r2SCAN+rVV10 with HSE06 band edges run on vertical MoS2/ZrSe2 heterostructure of monolayers finished: conduction band discontinuity ΔEc (positive if higher in MoS2) = 0.733 eV
r2SCAN+rVV10 with HSE06 band edges run on vertical MoSi2N4/WSTe heterostructure of monolayers finished: conduction band discontinuity ΔEc (positive if higher in MoSi2N4) = -0.678 eV
r2SCAN+rVV10 with HSE06 band edges run on vertical MoTe2/HfNBr heterostructure of monolayers finished: conduction band discontinuity ΔEc (positive if higher in MoTe2) = 0.361 eV
r2SCAN+rVV10 with HSE06 band edges run on vertical Cu2WS4/WSTe heterostructure of monolayers finished: conduction band discontinuity ΔEc (positive if higher in Cu2WS4) = -0.841 eV